With PET-MAD, we obtain for Ba₅TlBi₂ (I4/mcm) (temperature: 400) a mean linear thermal expansion coefficient from 300 to 400 K by molecular dynamics with a universal interatomic potential of 10.9 ppm/K and a largest minus smallest linear CTE along the crystallographic axes (300 to 400 K, molecular dynamics with a foundation potential) of 67.9 ppm/K.